compound & functional & shortest distance across [Å] & interface dipole [eV] \\
\hline
fcc Au(111)/tetragonal Si3Ge(112) [diamond structure (110)] stack & r2SCAN+rVV10 & 2.36 & 0.233 \\